- calcium iridium germanide (CaIr2Ge2) (I4/mmm, #139), (103) surface plane, Ir termination above Ge: DFT (r2SCAN) work function 4.25 eV
- wurtz-stannite Cu2CdSiSe4: r2SCANh formation energy -0.53 eV per atom
- P63/mmc Zr(10-11) on R-3m NaN3(01-12): r2SCAN+rVV10 (remark: this method failed a lab check: work of separation) work of separation 3.01 J/m²
- MnFeCoNi5 (P4/mmm): PET-OMat-S (machine-learned potential) bulk modulus 180 GPa